r²SCAN+rVV10 predicts that CuAu-ordered CuAlSe2 (#115) (calculated at 300 K) has a median mean free path of heat-carrying phonons of 11 nm, a v_median of heat-carrying phonons of 1.9 km/s and a median lifetime of the phonons responsible for heat conduction of 6.4 ps.

DFT-r2SCAN predicts that ZrNb3O6 (#148) (calculated at 600 K) has a median mean free path of heat-carrying phonons of 49 nm, a v_median of heat-carrying phonons of 3.5 km/s and a median lifetime of the phonons responsible for heat conduction of 12 ps.

DFT-r2SCAN predicts that ZrIrSb (F-43m) (at 600 K) has a median mean free path of heat-carrying phonons of 24 nm, a v_median of heat-carrying phonons of 2.4 km/s and a median lifetime of the phonons responsible for heat conduction of 9.8 ps.

DFT-r2SCAN predicts that SrGe2B2O8 (Pnma) (at 300 K) has a median mean free path of heat-carrying phonons of 32 nm, a v_median of heat-carrying phonons of 3.1 km/s and a median lifetime of the phonons responsible for heat conduction of 11 ps.

DFT-r2SCAN predicts that NaGaSi2O6 clinopyroxene (calculated at 300 K) has a median mean free path of heat-carrying phonons of 28 nm, a v_median of heat-carrying phonons of 3.9 km/s and a median lifetime of the phonons responsible for heat conduction of 6.7 ps.

r²SCAN+U predicts that ErCrTeO6 (#163) (calculated at 600 K) has a median mean free path of heat-carrying phonons of 27 nm, a v_median of heat-carrying phonons of 3.0 km/s and a median lifetime of the phonons responsible for heat conduction of 8.6 ps.

DFT-r2SCAN predicts that OsSb2 (Pnnm) (at 600 K) has a median mean free path of heat-carrying phonons of 31 nm, a v_median of heat-carrying phonons of 2.3 km/s and a median lifetime of the phonons responsible for heat conduction of 14 ps.

DFT-r2SCAN predicts that kyawthuite (BiSbO4) (calculated at 600 K) has a median mean free path of heat-carrying phonons of 15 nm, a v_median of heat-carrying phonons of 2.4 km/s and a median lifetime of the phonons responsible for heat conduction of 6.2 ps.

r²SCAN+U predicts that Y3MoO6 (#148) (calculated at 300 K) has a median mean free path of heat-carrying phonons of 110 nm, a v_median of heat-carrying phonons of 3.2 km/s and a median lifetime of the phonons responsible for heat conduction of 30 ps.

DFT-r2SCAN gives LaSeF (#187) (calculated at 600 K) a median mean free path of heat-carrying phonons of 12 nm, a v_median of heat-carrying phonons of 2.5 km/s and a median lifetime of the phonons responsible for heat conduction of 4.4 ps.

DFT-r2SCAN predicts that DyWB4 (#55) (calculated at 300 K) has a median mean free path of heat-carrying phonons of 250 nm, a v_median of heat-carrying phonons of 3.9 km/s and a median lifetime of the phonons responsible for heat conduction of 64 ps.

DFT-r2SCAN predicts that Bi2TeO6 (#14) (calculated at 600 K) has a median mean free path of heat-carrying phonons of 13 nm, a v_median of heat-carrying phonons of 1.8 km/s and a median lifetime of the phonons responsible for heat conduction of 6.3 ps.

r²SCAN+U gives CaV(CO3)2 (#148) (calculated at 600 K) a median mean free path of heat-carrying phonons of 10 nm, a v_median of heat-carrying phonons of 3.6 km/s and a median lifetime of the phonons responsible for heat conduction of 2.3 ps.

r²SCAN+rVV10 gives CoGeTe3 (#148) (calculated at 600 K) a median mean free path of heat-carrying phonons of 61 nm, a v_median of heat-carrying phonons of 2.4 km/s and a median lifetime of the phonons responsible for heat conduction of 25 ps.

DFT-r2SCAN gives MgAl2TeS6 (C2/c) (at 600 K) a median mean free path of heat-carrying phonons of 25 nm, a v_median of heat-carrying phonons of 2.7 km/s and a median lifetime of the phonons responsible for heat conduction of 8.3 ps.

r²SCAN+U gives Cu2NiGeO4 (P2/m) (at 300 K) a median mean free path of heat-carrying phonons of 150 nm, a v_median of heat-carrying phonons of 3.8 km/s and a median lifetime of the phonons responsible for heat conduction of 40 ps.

DFT-r2SCAN predicts that MgTiIr2 (#225) (calculated at 600 K) has a median mean free path of heat-carrying phonons of 64 nm, a v_median of heat-carrying phonons of 2.7 km/s and a median lifetime of the phonons responsible for heat conduction of 24 ps.

DFT-r2SCAN predicts that In2AlN3 (#36) (calculated at 600 K) has a median mean free path of heat-carrying phonons of 160 nm, a v_median of heat-carrying phonons of 3.3 km/s and a median lifetime of the phonons responsible for heat conduction of 45 ps.

r²SCAN+rVV10 predicts that AcCl3 (#176) (calculated at 300 K) has a median mean free path of heat-carrying phonons of 30 nm, a v_median of heat-carrying phonons of 1.8 km/s and a median lifetime of the phonons responsible for heat conduction of 13 ps.

r²SCAN+U gives Ti3V2O9 (#15) (calculated at 300 K) a median mean free path of heat-carrying phonons of 44 nm, a v_median of heat-carrying phonons of 4.2 km/s and a median lifetime of the phonons responsible for heat conduction of 6.6 ps.

r²SCAN+rVV10 gives SrMg2BiSb (#156) (calculated at 300 K) a median mean free path of heat-carrying phonons of 42 nm, a v_median of heat-carrying phonons of 1.7 km/s and a median lifetime of the phonons responsible for heat conduction of 26 ps.

r²SCAN+rVV10 predicts that ordered W0.5Mo0.5Te1.5Se0.5 (#187) (calculated at 600 K) has a median mean free path of heat-carrying phonons of 55 nm, a v_median of heat-carrying phonons of 2.2 km/s and a median lifetime of the phonons responsible for heat conduction of 22 ps.

DFT-r2SCAN predicts that Nd4N2Se3 (#15) (calculated at 300 K) has a median mean free path of heat-carrying phonons of 18 nm, a v_median of heat-carrying phonons of 2.2 km/s and a median lifetime of the phonons responsible for heat conduction of 8.1 ps.

r²SCAN+rVV10 predicts that ordered Ba0.5Ca0.5Te (#166) (calculated at 600 K) has a median mean free path of heat-carrying phonons of 13 nm, a v_median of heat-carrying phonons of 1.7 km/s and a median lifetime of the phonons responsible for heat conduction of 6.8 ps.

r²SCAN+U gives MgCrF4 (#15) (calculated at 600 K) a median mean free path of heat-carrying phonons of 4.8 nm, a v_median of heat-carrying phonons of 2.6 km/s and a median lifetime of the phonons responsible for heat conduction of 1.7 ps.

r²SCAN+U gives Ba2NiTe4O10Cl2 (#2) (calculated at 300 K) a median mean free path of heat-carrying phonons of 17 nm, a v_median of heat-carrying phonons of 1.9 km/s and a median lifetime of the phonons responsible for heat conduction of 8.6 ps.

r²SCAN+U predicts that Mg2TaVO6 (#146) (calculated at 600 K) has a median mean free path of heat-carrying phonons of 25 nm, a v_median of heat-carrying phonons of 3.8 km/s and a median lifetime of the phonons responsible for heat conduction of 4.7 ps.

r²SCAN+U gives SrMnO(BO3) (#62) (calculated at 300 K) a median mean free path of heat-carrying phonons of 24 nm, a v_median of heat-carrying phonons of 3.0 km/s and a median lifetime of the phonons responsible for heat conduction of 7.2 ps.

DFT-r2SCAN gives KEuSiS4 (#4) (calculated at 300 K) a median mean free path of heat-carrying phonons of 17 nm, a v_median of heat-carrying phonons of 2.0 km/s and a median lifetime of the phonons responsible for heat conduction of 7.7 ps.

DFT-r2SCAN gives YAlWO6 (#163) (calculated at 300 K) a median mean free path of heat-carrying phonons of 35 nm, a v_median of heat-carrying phonons of 3.1 km/s and a median lifetime of the phonons responsible for heat conduction of 9.5 ps.

r²SCAN+rVV10 predicts that Rb4ZnSb2 (#166) (calculated at 300 K) has a median mean free path of heat-carrying phonons of 13 nm, a v_median of heat-carrying phonons of 1.3 km/s and a median lifetime of the phonons responsible for heat conduction of 8.8 ps.

DFT-r2SCAN gives SrMn2S4 (#43) (calculated at 300 K) a median mean free path of heat-carrying phonons of 35 nm, a v_median of heat-carrying phonons of 2.2 km/s and a median lifetime of the phonons responsible for heat conduction of 14 ps.